r2SCAN run on orthorhombic Nd4O4Se3 [Amm2] (remark: signs depend on the cell's orientation) finished: piezoelectric tensor component e15 = 1.29 C/m², piezoelectric tensor component e24 = -0.02 C/m², piezoelectric tensor component e31 = 0.18 C/m², piezoelectric tensor component e32 = -0.08 C/m², piezoelectric tensor component e33 = 0.03 C/m²